[PBEsol] Cd2SePo (I-42d): cell volume V (16 atoms) = 518.6 Å³, volume per atom = 32.41 Å³
[HSE06] PoO2 (Pbca): cell volume V (24 atoms) = 366.5 Å³
[r2SCAN] YMgGa2 (P4/mmm): cell volume V (Z = 1) = 81.00 Å³
[r2SCAN] HfZn3 (Cmcm): cell volume V = 251.2 Å³, number of atoms in the cell = 16